Computed values

a learned potential, harmonic, on a structure that the potential relaxed and DFT didn't predicts that BaNi8 in P-3 (element: Ba) has a lowest optical phonon at Γ (negative if imaginary) by a learned potential of -18 cm⁻¹, a highest phonon at Γ without the LO shift by a learned potential of 298 cm⁻¹, a lowest phonon among the waves that double the cell (negative if imaginary) by a learned potential of -18 cm⁻¹, a most imaginary phonon (negative, or 0 if there is none) by a learned potential of -18 cm⁻¹ and a top of the phonon spectrum by a learned potential of 303 cm⁻¹.
PET-OMat, harmonic, on a structure that the potential relaxed and DFT didn't gives tetragonal Cu2HfO4 in #88 a lowest optical phonon at Γ (negative if imaginary) by a learned potential of 125 cm⁻¹, a highest phonon at Γ without the LO shift by a learned potential of 623 cm⁻¹, a lowest phonon among the waves that double the cell (negative if imaginary) by a learned potential of 74 cm⁻¹, a most imaginary phonon (negative, or 0 if there is none) by a learned potential of 0 cm⁻¹, a top of the phonon spectrum by a learned potential of 623 cm⁻¹ and a mean phonon frequency by a learned potential of 321 cm⁻¹.
a learned potential, harmonic, on a structure that the potential relaxed and DFT didn't predicts that monoclinic La2CeGd2Cu2TiO12 in #14 has a lowest optical phonon at Γ (negative if imaginary) by a learned potential of -24 cm⁻¹, a highest phonon at Γ without the LO shift by a learned potential of 784 cm⁻¹, a lowest phonon among the waves that double the cell (negative if imaginary) by a learned potential of -23 cm⁻¹, a most imaginary phonon (negative, or 0 if there is none) by a learned potential of -24 cm⁻¹ and a top of the phonon spectrum by a learned potential of 796 cm⁻¹.